Computed values

formula, symmetry, case, method, result
hexagonal BaAl2 intermetallic, P6/mmm, -, r²SCAN, energy above hull (E_hull) 33 meV atom⁻¹; cohesion energy 3.34 eV atom⁻¹; N(E_F) 0.60 per eV per atom; bare Sommerfeld coefficient 4.29 mJ/(mol K²); mass density 3.34 g/cc
tetragonal Rh3IrAl4 intermetallic, P4/mmm, -, PBEsol+DMFT, linear specific heat coefficient γ 4.864 mJ/(mol K²)
HfTiGe, P4/nmm, +1% biaxial strain in the (110) plane, PBEsol+DMFT, linear specific heat coefficient γ 7.131 mJ/(mol K²)
orthorhombic cobalt aluminum silicide CoAlSi, Pnma, -, PBEsol+DMFT at 600 K with a fixed double counting, magnetic-ion PDOS normalized to the total DOS at the poorer DMFT gap edge (0 when the gap is absent or determined by a wide band) 0.00 %; electronic heat capacity coefficient by DMFT 4.92 mJ/(mol K²)
hexagonal molybdenum ruthenium germanide MoRuGe, P-6m2, -, r²SCAN, energy above hull (E_hull) 68 meV atom⁻¹; cohesion energy 5.40 eV atom⁻¹; N(E_F) 0.32 per eV per atom; bare Sommerfeld coefficient 2.28 mJ/(mol K²); mass density 10.3 g/cc
tetragonal W3Ti intermetallic, P4/mmm, -, r²SCAN, lowest zone-center optical phonon frequency (negative if imaginary) 141.9 cm^-1; average linear thermal expansion coefficient at room temperature 5.407 ×10⁻⁶ K⁻¹; macroscopic Grüneisen parameter at room temperature 1.681; C_P(T = 300 K) 96.44 J/(mol K); S(298.15 K) 128.00 J/(mol K)
Y2CoIrAl4, Amm2, -, r²SCAN, energy above hull (E_hull) 53 meV atom⁻¹; cohesion energy 5.01 eV atom⁻¹; N(E_F) 0.66 per eV per atom; bare Sommerfeld coefficient 12.40 mJ/(mol K²); mass density 6.06 g/cc; ΔH_f (incl. SOC) -0.704 eV atom⁻¹
orthorhombic YNiMn intermetallic, Pmma, -, PBEsol+DMFT, linear specific heat coefficient γ 17.856 mJ/(mol K²)
Mg2SnGeAs4, I-4, -, PET-OMAD-S (machine-learned potential), average linear thermal expansion coefficient at room temperature 4.893 ×10⁻⁶ K⁻¹; macroscopic Grüneisen parameter at room temperature 0.513; C_P(T = 300 K) 186.40 J/(mol K); S(298.15 K) 279.60 J/(mol K)
monoclinic vanadium platinum germanide VPtGe, P21/m, +1.5% biaxial strain in the (100) plane, PBEsol+DMFT, linear specific heat coefficient γ 5.373 mJ/(mol K²)
monoclinic barium bismuth gallium oxide BaBi2Ga2O7, C2, -, r²SCAN, S_vib(50 K) 50 J/(mol K); S_vib(100 K) 121 J/(mol K); S_vib(200 K) 236 J/(mol K); S_vib(298 K) 324 J/(mol K); S_vib(600 K) 508 J/(mol K); S_vib(1000 K) 655 J/(mol K)
monoclinic magnesium copper silicide Mg2CuSi2, C2/m, -, r²SCAN, energy above hull (E_hull) 57 meV atom⁻¹; cohesion energy 3.45 eV atom⁻¹; N(E_F) 0.23 per eV per atom; bare Sommerfeld coefficient 2.75 mJ/(mol K²); mass density 3.39 g/cc